Crystal & Space group & Method & 400–700 nm absorption cross section per volume of a sphere in water in the small-particle limit [μm²/μm³] & 700–1350 nm absorption cross section per volume of a sphere in water in the small-particle limit [μm²/μm³] \\
\hline
Ti3TaRu4 & I4/mmm & r²SCAN & 6.4 & 3.8 \\
Y$_2$Zn$_4$Al$_3$ & Cmce, orthorhombic & r²SCAN & 14 & 4.4 \\
Sc$_6$As$_2$SeS$_3$ & C2/m, monoclinic & r²SCAN & 17 & 20 \\
La$_2$Ga$_3$Al$_5$ & Ibam, orthorhombic & r²SCAN & 11 & 4.1 \\
Ca$_3$PtGa$_3$Ge$_2$ & P-62m, hexagonal & r²SCAN & 15 & 3.6 \\
Ni$_3$Ir & Pm-3m, cubic & r²SCAN & 11 & 3.0 \\
ZrPt5Sb & P4/mmm & r²SCAN & 8.8 & 3.9 \\
BaSr$_4$Zn & P4/mmm, tetragonal & r²SCAN & 51 & 8.5 \\
Ag$_3$Zn$_8$Ga$_2$ & R-3m, rhombohedral & r²SCAN & 8.9 & 2.3 \\
Nb$_5$PdAu$_4$ & P4/mmm, tetragonal & r²SCAN & 16 & 4.5 \\
Ni$_7$AlAs$_2$ & I4/mmm, tetragonal & r²SCAN & 21 & 3.7 \\
La$_2$Pd$_3$Ge & Fmmm, orthorhombic & r²SCAN & 19 & 6.3 \\